compound, symmetry, system, functional, remark, result
SrMgZnN2, P-3m1, -, hybrid DFT (HSE06), -, computed Eg 2.06 eV
rock-salt zirconium(III) nitride, Fm-3m, +4.5% shear deformation between [001] and [110], optPBE-vdW, without LO-TO splitting, maximum zone-center phonon frequency (no LO-TO splitting) 478 1/cm
Cu2HgSiSeS3, Cm, -, DFT (r2SCAN), -, "k²_max (thickness-shear mode) 6.7 %; maximum e31,f 0.65 C m⁻²; maximum piezoelectric energy-harvesting figure of merit (FOM) 3.4 GPa"
ordered ZnSn0.5Si0.5As2, I-4, 300 K, DFT (r2SCAN), -, lattice thermal conductivity κL 15 W/m-K; lattice contribution to thermal conductivity in the isotopically pure limit 15 W/m-K; lattice thermal conductivity κL for 100 nm grains 5.9 W/m-K; phonon thermal diffusivity 9.1 mm²/s; isochoric heat capacity per unit volume 1.64 MJ/(m³ K); Cv-weighted anharmonic phonon linewidth as % of frequency 0.63
Zr5H8, I4/m, -, DFT (r2SCAN), -, H-site Vzz -0.11 ×10²¹ V/m²; EFG asymmetry parameter η at the H site 0.25; modulus of the hydrogen nuclear quadrupole coupling e²Qq/h 0.0073 MHz; highest nuclear quadrupole resonance frequency of hydrogen 0.0059 MHz
Na2Ti3O7-type lithium trititanate, -, -, hybrid DFT (HSE06), -, atomic volume 10.8 Å³ per atom
Ce2S5, P42/nmc, -, hybrid DFT (HSE06), -, computed Eg 0.00 eV
PbB2O3F2, P31m, holes, r2SCAN + spin-orbit coupling, -, S at carrier concentration 1e+18 cm⁻³ and T = 300 K 735 μV/K; S at carrier concentration 1e+19 cm⁻³ and T = 300 K 538 μV/K; S at carrier concentration 1e+20 cm⁻³ and T = 300 K 344 μV/K; S at carrier concentration 1e+21 cm⁻³ and T = 300 K 170 μV/K
GaAl2As3, Cc, -, r2SCAN shifted to the HSE06 gap, -, n(0) 2.96; electronic contribution to the dielectric constant 8.79; refractive index at a wavelength of 589 nm 3.30; birefringence Δn at long wavelengths 0.004; birefringence Δn at 589 nm 0.010; direct absorption onset at α = 1 μm⁻¹ 2.40 eV
Tl2SrTa2O7, I4/mmm, -, r2SCAN shifted to the HSE06 gap, -, "direct absorption onset at α = 1 μm⁻¹ 4.16 eV; computed onset energy in excess of the band gap Eg 1.13 eV; direct absorption onset at α = 10 μm⁻¹ 4.21 eV; coefficient of direct absorption for 589 nm light 0.00 per μm; ideal solar cell efficiency η (thickness L = 0.5 μm, direct absorption) 0.0 %"
SrCe5P6, C2/m, -, r2SCAN+rVV10, -, ⟨q_Bader⟩(Sr) 1.42 e; ⟨q_Bader⟩(Ce) 1.71 e; ⟨q_Bader⟩(P) -1.66 e
"amorphous Al2O3–SiO2 (39.9 mol% Al2O3, 60.1 mol% SiO2)", -, -, r2SCAN+rVV10, a learned potential made the glass, "constant-volume specific heat (harmonic approximation, 500 K) 0.994 J/(g K); constant-volume specific heat (harmonic approximation, 600 K) 1.05 J/(g K)"
TiRh3, Pm-3m, "+3.6% biaxial strain in the (110) plane, other dimensions held", DFT (LDA), -, average Fermi velocity 3.584 10⁵ m/s
MnAu4(101) surface, I4/m, "top layer Au, then Au and Mn", DFT (r2SCAN), -, mean in-plane tensile surface stress 1.3 N/m
Ca3ScNi8, R3m, -, DFT (r2SCAN), -, scandium 3d occupation number per atom 1.9; DOS-weighted average of E − EF over occupied Sc 3d states -2.22 eV; nickel 3d occupation number per atom 9.0; DOS-weighted average of E − EF over occupied Ni 3d states -1.79 eV
GdYBiO2, I4mm, -, DFT (r2SCAN), -, computed Eg 0.00 eV
LiMgN3O6, R3m, -, DFT (PBEsol), -, static k value 5.5
In3GaP3Bi, Pmm2, -, vdW-DF-C09, doubtful: it includes the strain energy of another functional's geometry, enthalpy of formation -0.08 eV per atom
HfCoAl3, Pnma, -, DFT (r2SCAN), -, unscreened free-electron (Drude) plasma energy 3.19 eV; minimum Drude plasma frequency over polarization directions 2.16 eV; lowest plasmon energy 17.32 eV; solar absorptance at zero transmittance 47 %; T_vis of a 10 nm film 27 %; width of the photon-energy range with hyperbolic dispersion 0.00 eV
ordered Ga0.5Al0.5N, P4/mmm, +3% uniaxial deformation along [100], PET-MAD-S 1.6+D3(BJ) (machine-learned potential), -, atomic volume 8.9 Å³ per atom
ordered Mg4.5Zn0.5Ga, P4/mmm, -, DFT (r2SCAN), "metallic, and in good metals electrons carry most of the heat", Pugh's ratio B/G 1.88; longitudinal sound velocity vL 5.23 km s⁻¹; S-wave velocity VS 2.92 km s⁻¹; average sound velocity 3.25 km s⁻¹; Debye temperature 357 K; minimum lattice contribution to the thermal conductivity 0.84 W/m-K
TaNiS5, Cmcm, 300 K, r2SCAN+rVV10, "metallic, and in good metals electrons carry most of the heat; the lattice part leaves out scattering by electrons, so may be too high", lattice thermal conductivity κL 13 W/m-K; lattice contribution to thermal conductivity in the isotopically pure limit 13 W/m-K; lattice thermal conductivity κL for 100 nm grains 7.5 W/m-K; phonon thermal diffusivity 6.3 mm²/s; isochoric heat capacity per unit volume 1.99 MJ/(m³ K); Cv-weighted anharmonic phonon linewidth as % of frequency 0.97
NaBC, P-6m2, -, DFT (r2SCAN), without LO-TO splitting, maximum zone-center phonon frequency (no LO-TO splitting) 1075 1/cm
NbVF6, P-1, "(110) surface, ending in F over F and F, from the bulk band edges", r2SCAN+U, -, E_vac − E_VBM 4.70 eV